Computed values

PZT 50/50(010) in Cm, terminated by a half layer of O over Pb$_{2}$ZrTiO$_{2}$, from the bulk band edges by r2SCAN → conduction band minimum below the vacuum level 3.21 eV
ordered Mg$_{0.125}$Zn$_{0.875}$O(010) in Cm, terminated by MgZn$_{3}$O$_{4}$ over Zn$_{4}$O$_{4}$, from the bulk band edges by r2SCAN → conduction band minimum below the vacuum level 4.37 eV
Tb$_{3}$WO$_{6}$(BO$_{3}$) in P6$_{3}$, (10$\bar{1}$0) surface, terminated by O over O and O, from the bulk band edges by r2SCAN (remark: 4f levels left out) → conduction band minimum below the vacuum level 3.61 eV
ordered GaSe$_{0.5}$S$_{0.5}$ in Pmn2$_{1}$, sheet, 1-layer-thick film by sX-LDA → conduction band minimum below the vacuum level 3.94 eV
BaP$_{10}$(110) in Cmc2$_{1}$, terminated by P over P and P, from the bulk band edges by r2SCAN → conduction band minimum below the vacuum level 3.70 eV
CsVI$_{3}$(10$\bar{1}$0) in P6$_{3}$/mmc, 6.9 Å slab by HSE06 (remark: not the ground state) → conduction band minimum below the vacuum level 1.65 eV
InSiTe$_{3}$(10$\bar{1}$1) in P$\bar{3}$1m, terminated by Te over In, from the bulk band edges by r2SCAN+rVV10 → conduction band minimum below the vacuum level 4.72 eV
tantala(100) in Pmmn, terminated by Ta$_{2}$O$_{5}$ over Ta$_{2}$O$_{5}$, from the bulk band edges by r2SCAN → conduction band minimum below the vacuum level 4.09 eV [experimental value: Ta2O5 (phase not stated): surface electron affinity 3.3 eV]